Computed values

compound & symmetry & theory & result \\
\hline
Y3LuGa2B2 & Cm & DFT-PBEsol & volume of the unit cell (Z = 2) 306.5 Å³ \\
AgH2PO4 & Fdd2 & DFT-PBEsol & volume of the conventional unit cell 653.6 Å³; number of atoms in the cell 64 \\
MgSbF5 & C2/c & r2SCAN+rVV10 & cell volume (Z = 4) 388.1 Å³ \\
ferroelectric LiO$_3$Ta & R3c & DFT-r2SCAN & unit-cell volume (hexagonal axes, 30 atoms) 315.3 Å³ \\
Al$_3$InTe$_4$ & P6$_3$mc & DFT (LDA) & unit cell volume 495.9 Å³; number of formula units Z 2 \\
AlBiSi$_2$ & Pmm2 & r2SCAN+rVV10 & volume of the conventional unit cell 1754 Å³; number of atoms in the cell 80; volume per atom 21.92 Å³ \\
Ni3IrSe8 & P-3m1 & r2SCAN+rVV10 & volume of the unit cell (Z = 1) 223.2 Å³; volume per atom 18.60 Å³ \\
Ag$_5$Ba$_6$Pd & Cmmm & MACE-MPA-0 (machine-learned potential) & cell volume V (24 atoms) 824.3 Å³ \\